[DFT-PBEsol] H1 Li1 Rh4 Y1 in No. 216: net moment = 0.0 μB per atom
[DFT-r2SCAN] Cl3 Gd2 in No. 12: net moment = 0.0 μB per atom
[HSE06+D3] Br3 Li6 N1 in No. 148: net moment = 0.0 μB per atom
[DFT-PBE] cubic Rb2TeBr6: net moment = 0.0 μB per atom
[r2SCAN+rVV10] Li2Ca5 in R-3m: net moment = 0.0 μB per atom
[DFT-r2SCAN] Gd1 Lu1 O3 in No. 62: net moment = 0.0 μB per atom
[DFT-HSE06] Ba2 F6 Zn1 in No. 87: net moment = 0.0 μB per atom
[DFT-r2SCAN] Ge6 Mn6 Ti1 in No. 35: net moment = 1.2 μB per atom